Q: What does r2SCAN give for SrCuSi2O6 (P-1)?
A: The density is 3.80 g/cm³, the energy above competing phases is 23 meV/atom and the cohesive energy is 5.88 eV/atom.

Task: estimate the r2SCAN result for PbTiO3 (R-3).
Answer: density 6.15 g/cm³, energy above competing phases 20 meV/atom and cohesive energy 5.73 eV/atom
Measurements on PbTiO3 (P4mm) find a density of 7.78 g/cm³ (ceramic).

Q: What does r2SCAN give for MgAl$_2$O$_4$ (R32)?
A: The density is 2.15 g/cm³ and the energy above competing phases is 243 meV/atom.
Experimentally, MgAl2O4 (spinel, Fd-3m) has a density of 3.6 g/cm³ (298 K).

Task: estimate the PBEsol result for Ni$_2$Be$_2$Si (P3m1).
Answer: density 5.20 g/cm³ and states at Fermi level 0.33 per eV per atom

Q: What does r2SCAN give for K$_3$BP$_2$ (C2/c)?
A: The density is 1.82 g/cm³, the energy above competing phases is -103 meV/atom and the cohesive energy is 3.14 eV/atom.
In the lab, K3BP2 (monoclinic) shows a density of 1.802 g/cm³ (single crystal, X-ray density).

Task: estimate the r²SCAN+rVV10 result for Y3O3ICl2 (C2/m).
Answer: density 4.46 g/cm³, energy above competing phases 24 meV/atom and cohesive energy 6.18 eV/atom

Task: estimate the r2SCAN result for SrRh$_2$Ge$_2$ (I4/mmm).
Answer: density 7.64 g/cm³, cohesive energy 4.94 eV/atom and states at Fermi level 0.27 per eV per atom

Q: What does r2SCAN give for La5Si3 (I4/mcm)?
A: The density is 5.73 g/cm³ and the cohesive energy is 4.88 eV/atom.
As measured, it has a density of 5.828 g/cm³ (X-ray).

Q: What does r2SCAN give for CrNi$_3$ (I4/mmm)?
A: The density is 8.68 g/cm³, the energy above competing phases is 21 meV/atom, the cohesive energy is 4.34 eV/atom and the states at Fermi level is 1.15 per eV per atom.

Task: estimate the r²SCAN+rVV10 result for Ba$_2$AgPI$_2$ (P6$_3$/mmc).
Answer: density 5.06 g/cm³, energy above competing phases 98 meV/atom and cohesive energy 3.74 eV/atom

Q: What does PBEsol give for B1 ScAs ((001) biaxial strain, ε = +2%)?
A: The density is 4.860 g/cm³, the mean distance to the nearest neighbour is 2.690 Å, the shortest distance from As to its first shell of neighbours is 2.690 Å, the longest distance from As to its first shell of neighbours is 2.759 Å and the strain normal to the (001) plane is -0.581 %.

Task: estimate the PBEsol result for ordered K$_{0.5}$Na$_{0.5}$Cl (P4/mmm).
Answer: density 2.073 g/cm³, mean distance to the nearest neighbour 2.985 Å, mean distance from Na to its 6 nearest neighbours 2.986 Å and mean distance from K to its 6 nearest neighbours 2.986 Å
Measurements on K0.5Na0.5Cl (alloy, Fm-3m) find a density of 2.0538 g/cm³ (X-ray density from lattice constant).

Q: What does r2SCAN give for Ti$_2$BS (P6$_3$/mmc)?
A: The density is 4.33 g/cm³, the cohesive energy is 5.85 eV/atom and the states at Fermi level is 0.526 per eV per atom.

Task: estimate the r2SCAN result for CaAlO(BO$_3$) (Ccc2).
Answer: density 2.61 g/cm³, energy above competing phases 10 meV/atom and cohesive energy 6.46 eV/atom

Q: What does r2SCAN give for GdOsH6 (P2/c)?
A: The density is 8.63 g/cm³, the energy above competing phases is 185 meV/atom and the cohesive energy is 3.51 eV/atom.

Q: What does r2SCAN give for Fe$_3$N$_2$ (Pnma)?
A: The density is 7.21 g/cm³, the energy above competing phases is 239 meV/atom, the cohesive energy is 4.59 eV/atom and the states at Fermi level is 0.55 per eV per atom.

Task: estimate the r2SCAN result for Ag$_3$BaS$_2$F (P$\bar{6}$m2).
Answer: density 5.85 g/cm³, energy above competing phases 31 meV/atom and cohesive energy 3.81 eV/atom

Task: estimate the r²SCAN+U result for Ba$_2$MnSi$_2$O$_7$ (P$\bar{4}$2$_1$m).
Answer: density 4.40 g/cm³ and energy above competing phases -28 meV/atom

Task: estimate the PBE result for MnPdGe (P$\bar{6}$2m).
Answer: density 8.53 g/cm³, energy above competing phases 51 meV/atom, cohesive energy 4.05 eV/atom and states at Fermi level 0.35 per eV per atom

Q: What does vdW-DF-cx give for CaPbGe$_2$Cl$_{14}$ (P$\bar{3}$1c)?
A: The density is 2.49 g/cm³ and the energy above competing phases is 40 meV/atom.

Task: estimate the PBE result for NaCl-type ThGe.
Answer: density 8.99 g/cm³, energy above competing phases -80 meV/atom, cohesive energy 5.78 eV/atom and states at Fermi level 0.32 per eV per atom
Experiment gives it a density of 9.17 g/cm³ (theoretical).

Q: What does r²SCAN+rVV10 give for RbSb (P21/c)?
A: The density is 4.16 g/cm³, the energy above competing phases is -44 meV/atom and the cohesive energy is 2.38 eV/atom.
Experimentally, RbSb (P212121) has a density of 4.08 g/cm³ (X-ray).

Q: What does r2SCAN give for cubic BAs (F-43m)?
A: The density is 5.20 g/cm³, the energy above competing phases is 19 meV/atom and the cohesive energy is 4.63 eV/atom.
Measurements on it find a density of 5.22 g/cm³.

Task: estimate the r²SCAN+rVV10 result for Eu$_2$Sn (P6$_3$/mmc).
Answer: density 7.45 g/cm³, energy above competing phases -55 meV/atom, cohesive energy 3.53 eV/atom and states at Fermi level 0.43 per eV per atom

Q: What does r²SCAN+D4 give for Ge$_4$As$_2$Te$_7$ (R3m)?
A: The density is 6.21 g/cm³ and the states at Fermi level is 0.01 per eV per atom.
In the lab, Ge4As2Te7 (trigonal, R-3m) shows a density of 6.3 g/cm³ (X-ray density).

Q: What does r²SCAN+rVV10 give for Y$_2$Os$_2$I (P$\bar{6}$m2)?
A: The density is 8.65 g/cm³, the energy above competing phases is 89 meV/atom, the cohesive energy is 6.06 eV/atom and the states at Fermi level is 1.02 per eV per atom.

Task: estimate the r2SCAN result for Hg$_2$SnF$_6$ (P$\bar{1}$).
Answer: density 7.05 g/cm³ and cohesive energy 3.18 eV/atom

Q: What does r²SCAN+rVV10 give for Rb$_2$Ag$_2$GeSe$_4$ (Ibam)?
A: The density is 5.19 g/cm³ and the cohesive energy is 3.28 eV/atom.

Task: estimate the r2SCAN result for double perovskite Ba$_2$Gd$_2$Co$_4$O$_{11}$.
Answer: density 7.31 g/cm³, energy above competing phases 70 meV/atom, cohesive energy 5.54 eV/atom and states at Fermi level 0.22 per eV per atom

Q: What does r²SCAN+U give for Li$_3$Mn$_2$(PO$_4$)$_3$ (Pna2$_1$)?
A: The density is 3.07 g/cm³ and the energy above competing phases is 28 meV/atom.

Task: estimate the r2SCAN result for Cs$_3$NiO$_2$(O$_2$)$_2$ (P$\bar{1}$).
Answer: density 4.00 g/cm³ and cohesive energy 3.45 eV/atom

Task: estimate the PBE result for La$_4$BiAuO$_4$ (Cmmm).
Answer: density 7.50 g/cm³ and cohesive energy 6.16 eV/atom